Crystal & Symmetry & Case & Theory & Strong-absorption edge at α = 10 × 10⁴ cm⁻¹ [eV] & Reflectance (589 nm) [%] & 589 nm refractive index & Imaginary part of the refractive index at 589 nm & 193 nm refractive index & Imaginary part of the refractive index at 193 nm \\
\hline
AlGaTe3 & Imm2 & superlattice with 1/1 periodicity & r²SCAN & 2.737 & 25.59 & 3.041 & 0.132 & 1.658 & 2.202 \\
argyrodite Li6PO5Cl & - & - & r²SCAN & 7.458 & 5.916 & 1.643 & 0.000 & 1.952 & 0.020 \\
trirutile LiNbWO6 & - & - & HSE & 4.695 & 14.33 & 2.218 & 0.000 & 2.315 & 1.320 \\
BaBF5 & Pmn21 & - & HSE & 10.67 & 3.250 & 1.440 & 0.000 & 1.502 & 0.000 \\